First-principles data

CoPt3Ni4 in P4/mmm
functional: PBEsol+SOC
calculated bandgap: 0.0 eV

MgRh3O6 in P2/m
functional: r²SCAN
calculated bandgap: 0.0 eV

AlN$_{2}$RuZr$_{4}$ in P-6m2, #187
functional: PBEsol
calculated bandgap: 0.0 eV

Bi$_{2}$Nb$_{3}$S$_{6}$ in P6$_{3}$/mcm, #193
functional: r²SCAN
calculated bandgap: 0.0 eV

Cl$_{2}$LaO$_{2}$Pm in P4mm, #99
functional: HSE06
remark: 4f levels left out
calculated bandgap: 5.8 eV

TiW in Pmma, #51
functional: r²SCAN
calculated bandgap: 0.0 eV

La2As4O9 in P-1
functional: HSE06
calculated bandgap: 4.7 eV

N$_{2}$NbZr in P6$_{3}$/mmc, #194
functional: r²SCAN
calculated bandgap: 0.0 eV